ReSSe [P6$_3$mc] by rev-vdW-DF2 => volume of the unit cell (6 atoms) 112.4 Å³
BeZnS$_2$ [P-6m2] by MACE-MPA-0 (machine-learned potential) => volume of the unit cell (4 atoms) 71.14 Å³
Cu$_2$Hg$_2$In$_2$Te$_3$S$_3$ [P1] by PBEsol => volume of the unit cell 317.7 Å³, number of formula units Z 1
Ca [P63/mmc] by r2SCAN => volume of the unit cell 173.2 Å³, number of atoms in the cell 4
rock-salt LaSb by rev-vdW-DF2 => volume of the unit cell (8 atoms) 275.4 Å³, volume per atom 34.42 Å³
HfTe$_2$ [C2/m] by optB88-vdW => volume of the unit cell 190.9 Å³, number of formula units Z 2
lithium tetrabromoaluminate [P2₁/m] by r2SCAN => volume of the unit cell (Z = 2) 365.2 Å³
Ag$_2$SnBr$_4$Cl$_2$ [I4/mmm] by AM05 => volume of the unit cell (18 atoms) 491.2 Å³
LaBiTe [Pnma] by r2SCAN+SOC => volume of the unit cell (Z = 4) 399.8 Å³
Cu$_2$CdHfSe$_4$ [Fmm2] by PBEsol => volume of the unit cell 760.2 Å³, number of atoms in the cell 32
orthorhombic Cu2GeSe3 [Imm2] by PET-OMat-S (machine-learned potential) => volume of the unit cell 267.8 Å³, number of atoms in the cell 12
Ca$_2$CoOsO$_6$ [R-3] by r2SCAN+rVV10 => volume of the unit cell (hexagonal axes, Z = 3) 337.8 Å³
AlTaO$_4$ [Cmc2$_1$] by PBEsol => volume of the unit cell 284.6 Å³, number of atoms in the cell 24
KYF$_4$ [R-3m] by SevenNet-l3i5 (machine-learned potential) => volume of the unit cell (hexagonal axes, Z = 3) 297.9 Å³, volume per atom 16.55 Å³
TaW2Ru2 [I4/mmm] by PBEsol => volume of the unit cell 154.2 Å³, number of atoms in the cell 10
Mg3As2 [Pn-3m] by PBEsol => volume of the unit cell 234.1 Å³, number of atoms in the cell 10, volume per atom 23.41 Å³
BiTiO$_3$ [R3m] by PBEsol => volume of the unit cell (hexagonal axes) 185.2 Å³, number of atoms in the cell 15
Mg2GeZn2O5 [R3m] by BEEF-vdW => volume of the unit cell (hexagonal axes, Z = 3) 398.6 Å³
TlOsHCl$_6$ [Cm] by r2SCAN+rVV10 => volume of the unit cell (18 atoms) 457.6 Å³, volume per atom 25.42 Å³
Nb$_4$PdIn [P2/m] by PBEsol => volume of the unit cell (Z = 1) 104.4 Å³, volume per atom 17.39 Å³
AlB$_3$N$_3$P [Cm] by r2SCAN => volume of the unit cell (Z = 2) 158.7 Å³
HfZrGe2O8 [I-4m2] by PBEsol => volume of the unit cell 278.8 Å³, number of formula units Z 2
Hf$_4$Ta$_4$Mn$_3$Ru$_5$ [P-43m] by PBEsol => volume of the unit cell 246.5 Å³, number of atoms in the cell 16
SnSiGe4N8 [Pm] by HSE06 => volume of the unit cell (14 atoms) 176.1 Å³
V$_4$GaC$_2$As [P-6m2] by r2SCAN-L => volume of the unit cell 95.39 Å³, number of atoms in the cell 8
EuMgGe [Pnma] by r2SCAN => volume of the unit cell (Z = 4) 291.4 Å³
MgCu$_3$O$_4$ [Amm2] by MACE-MPA-0 (machine-learned potential) => volume of the unit cell 197.9 Å³, number of atoms in the cell 16
Ir3Co2 [Cmmm] by BEEF-vdW => volume of the unit cell (Z = 2) 133.2 Å³, volume per atom 13.32 Å³
NbSe2Cl2 [C2/m] by r2SCAN+rVV10 => volume of the unit cell (Z = 4) 467.6 Å³
Y3NS2 [Immm] by r2SCAN => volume of the unit cell 227.2 Å³, number of atoms in the cell 12
Hg$_3$S$_2$Se [I-4m2] by Stillinger-Weber (force field) => volume of the unit cell 313.0 Å³, number of atoms in the cell 12
MnGeN$_2$ [R-3m] by SevenNet-l3i5 (machine-learned potential) (remark: not the ground state) => volume of the unit cell (hexagonal axes, 12 atoms) 134.5 Å³